DFT results

r²SCAN run on orthorhombic V3SiC [Cmcm, no. 63] finished: net moment = 0.00 μB/formula unit
r²SCAN run on Sm5Zn [Cmcm] (remark: 4f moments left out) finished: net moment = 0.00 μB/formula unit